PBEsol run on La₄BiAs₂Te (Imma) finished: cell volume (Z = 4) = 998.7 Å³, volume per atom = 31.21 Å³
SevenNet-l3i5 (machine-learned potential) run on Al6GaSb3As4 (R3m) finished: cell volume (hexagonal axes, Z = 3) = 1114 Å³
r2SCAN run on Dy₃NiSi₂ (Pnma) finished: cell volume = 518.4 Å³, number of atoms in the cell = 24, volume per atom = 21.60 Å³
r2SCAN+D3 run on ZrGeO₄ (zirconium germanate) (I4₁/a) finished: cell volume = 249.6 Å³, number of formula units Z = 4